Simulation summary

Calculations on AsMgRu (space group P-62m, no. 189) with DFT-LDA yield a unit cell volume of 137.5 Å³ and a number of formula units Z of 3.

With DFT (r2SCAN), we obtain for Cs<sub>3</sub>KS<sub>2</sub> (space group P-4m2, no. 115) a unit cell volume of 257.2 Å³, a number of formula units Z of 1 and a volume per atom of 42.86 Å³.

With DFT (PBEsol), we obtain for AgGe<sub>2</sub>Pd<sub>8</sub> (space group C2/m, no. 12) a unit cell volume (Z = 2) of 326.5 Å³.

With DFT (r2SCAN), we obtain for ThSn2O4 (space group I4/mmm) a unit cell volume of 236.2 Å³ and a number of atoms in the cell of 14.

Calculations on La<sub>4</sub>SSbSe<sub>2</sub> (space group Fmmm, no. 69) with DFT (PBEsol) yield a unit cell volume of 1806 Å³ and a number of atoms in the cell of 64.

Calculations on Sc2Cu2In (space group P4/mbm) with DFT (PBEsol) yield a unit cell volume of 174.5 Å³ and a number of formula units Z of 2.

Calculations on CdInKMgS<sub>2</sub>Se<sub>2</sub> (space group C2, no. 5) with r²SCAN-L yield a unit cell volume (Z = 2) of 446.8 Å³.

With r²SCAN+U, we obtain for CrNO<sub>5</sub>Ta<sub>2</sub> (space group Pc, no. 7) a unit cell volume of 202.7 Å³ and a number of atoms in the cell of 18.

With HSEsol, we obtain for CdCuY (space group P-62m, no. 189) a unit cell volume (9 atoms) of 183.2 Å³ and a volume per atom of 20.36 Å³.

Calculations on Li<sub>2</sub>MnO<sub>8</sub>V<sub>3</sub> (space group R3m, no. 160) with DFT (PBEsol) yield a unit cell volume (hexagonal axes) of 414.9 Å³ and a number of formula units Z of 3.

With r²SCAN+U, we obtain for Cr<sub>2</sub>O<sub>8</sub>VW (space group Immm, no. 71) a unit cell volume (Z = 2) of 246.2 Å³.

Calculations on As<sub>5</sub>Ga<sub>2</sub>In<sub>3</sub> (space group Cm, no. 8) with PET-OMAD-S (machine-learned potential) yield a unit cell volume (20 atoms) of 518.6 Å³.

With r²SCAN+rVV10, we obtain for CaMg2Cl6 (space group R-3) a unit cell volume (hexagonal axes) of 644.2 Å³ and a number of formula units Z of 3.

Calculations on hexagonal ErInO<sub>3</sub> with hybrid DFT (HSE06) yield a unit cell volume of 410.1 Å³, a number of atoms in the cell of 30 and a volume per atom of 13.67 Å³.

With SevenNet-l3i5+D3(BJ) (machine-learned potential), we obtain for Cl<sub>3</sub>Cs<sub>2</sub>HfI<sub>3</sub> (space group Fmm2, no. 42) a unit cell volume of 1383 Å³, a number of formula units Z of 4 and a volume per atom of 38.42 Å³.

Calculations on Ag<sub>3</sub>Mo<sub>2</sub>Tc<sub>3</sub>Zn<sub>4</sub> (space group P4/mmm, no. 123) with DFT (r2SCAN) yield a unit cell volume (Z = 1) of 181.8 Å³.

Calculations on Au<sub>2</sub>CaSn<sub>2</sub> (space group P2<sub>1</sub>/m, no. 11) with DFT (PBEsol) yield a unit cell volume of 240.6 Å³ and a number of formula units Z of 2.

With r²SCAN+D3(BJ), we obtain for C<sub>20</sub>H<sub>14</sub>S<sub>2</sub> (space group P2<sub>1</sub>/c, no. 14) a unit cell volume of 704.4 Å³, a number of formula units Z of 2 and a volume per atom of 9.783 Å³.

Calculations on AlB<sub>4</sub>TiV<sub>2</sub> (space group P6<sub>3</sub>/mmc, no. 194) with DFT (PBEsol) yield a unit cell volume of 156.3 Å³ and a number of formula units Z of 2.

With r²SCAN+rVV10, we obtain for C12H9Cl2N3O4 (space group P-1) a unit cell volume (60 atoms) of 625.2 Å³.

With r²SCAN+D3(BJ), we obtain for C<sub>8</sub>H<sub>24</sub>In<sub>2</sub>N<sub>2</sub> (space group P2<sub>1</sub>/c, no. 14) (remark: doubtful: two programs disagree under rVV10) a unit cell volume of 685.8 Å³ and a number of formula units Z of 2.

With EAM (force field), we obtain for Pd3Pt3CoAl2 (space group Cm) (remark: doubtful: it relaxed to a cell whose proportions differ from the given one's by over 8%) a unit cell volume (Z = 2) of 261.2 Å³.

With r²SCAN+rVV10, we obtain for CdCo2O3 (space group P3m1) (remark: not the ground state) a unit cell volume (Z = 1) of 77.62 Å³ and a volume per atom of 12.94 Å³.

With SevenNet-0 (machine-learned potential), we obtain for CGeSi<sub>2</sub> (space group Pmn2<sub>1</sub>, no. 31) a unit cell volume (8 atoms) of 125.0 Å³.